Computed values

compound  space group  case  method  result
(11-20) Zn3Al surface  R-3m, rhombohedral  t_film = 5.6 Å  r²SCAN  calculated band gap 0.00 eV
Ta4Ni2N  Fd-3m  -  r²SCAN  vibrational free energy (50 K) 41 meV/atom; vibrational free energy (100 K) 38 meV/atom; vibrational free energy (200 K) 22 meV/atom; vibrational free energy (298 K) -4 meV/atom; vibrational free energy (600 K) -125 meV/atom; vibrational free energy (1000 K) -343 meV/atom
GaAlSSe2  Cc, monoclinic  (001) biaxial strain, ε = -3%  GGA-PBEsol  lowest optical phonon at the zone centre (negative if imaginary) 60.98 cm⁻¹
ordered Mg0.2Cd0.8Se  R3m, rhombohedral  -  mTASK  electron effective mass 0.18 m_e